At the r2SCAN meta-GGA level, Ti2Pr2O5S2 (space group I4/mmm) shows an avg. Bader vol. (Pr) of 16.6 Å^3, an avg. Bader vol. (Ti) of 7.5 Å^3, an avg. Bader vol. (O) of 14.9 Å^3 and an avg. Bader vol. (S) of 24.5 Å^3. According to r2SCAN meta-GGA, Y2MgAl3 (space group P63/mmc) has an avg. Bader vol. (Y) of 18.2 Å^3, an avg. Bader vol. (Mg) of 7.0 Å^3 and an avg. Bader vol. (Al) of 28.2 Å^3. At the r2SCAN meta-GGA level, Sc4CBi2 (space group I4/mmm) shows an avg. Bader vol. (Sc) of 12.3 Å^3, an avg. Bader vol. (C) of 17.1 Å^3 and an avg. Bader vol. (Bi) of 43.4 Å^3. According to r2SCAN meta-GGA, InCuLa4 (space group C2/c) has an avg. Bader vol. (La) of 30.4 Å^3, an avg. Bader vol. (Cu) of 24.4 Å^3 and an avg. Bader vol. (In) of 38.6 Å^3. According to r2SCAN meta-GGA, Ti5FeIr6 (space group Immm) has an avg. Bader vol. (Ti) of 8.7 Å^3, an avg. Bader vol. (Fe) of 11.4 Å^3 and an avg. Bader vol. (Ir) of 20.1 Å^3. At the r²SCAN+rVV10 level, C22H24N4O4Zn (space group P-1) shows an avg. Bader vol. (N) of 14.6 Å^3, an avg. Bader vol. (H) of 6.7 Å^3, an avg. Bader vol. (Zn) of 8.9 Å^3, an avg. Bader vol. (C) of 10.2 Å^3 and an avg. Bader vol. (O) of 14.9 Å^3. According to r2SCAN meta-GGA, ZrScS (space group P4/nmm) has an avg. Bader vol. (Sc) of 11.9 Å^3, an avg. Bader vol. (Zr) of 24.1 Å^3 and an avg. Bader vol. (S) of 24.1 Å^3. At the r2SCAN meta-GGA level, Cu5Pt5Y2 (space group Pmmm) shows an avg. Bader vol. (Y) of 15.3 Å^3, an avg. Bader vol. (Pt) of 20.7 Å^3 and an avg. Bader vol. (Cu) of 12.2 Å^3.